First-principles data

With r2SCAN, we obtain for CuPd4Fe3 (space group I4/mmm, tetragonal) an optical absorption per unit volume of a small spherical particle in water between 400 and 700 nm of 14 μm²/μm³ and an optical absorption per unit volume of a small spherical particle in water between 700 and 1350 nm of 4.7 μm²/μm³.

With r2SCAN, we obtain for Ga2Cu15Ca2 (space group R-3m, rhombohedral) an optical absorption per unit volume of a small spherical particle in water between 400 and 700 nm of 21 μm²/μm³ and an optical absorption per unit volume of a small spherical particle in water between 700 and 1350 nm of 2.4 μm²/μm³.

With r2SCAN, we obtain for GaAu2Ca2 (space group C2/m, monoclinic) an optical absorption per unit volume of a small spherical particle in water between 400 and 700 nm of 28 μm²/μm³ and an optical absorption per unit volume of a small spherical particle in water between 700 and 1350 nm of 5.5 μm²/μm³.

With r2SCAN, we obtain for V3Cr2 (space group I4/mmm) an optical absorption per unit volume of a small spherical particle in water between 400 and 700 nm of 8.4 μm²/μm³ and an optical absorption per unit volume of a small spherical particle in water between 700 and 1350 nm of 4.9 μm²/μm³.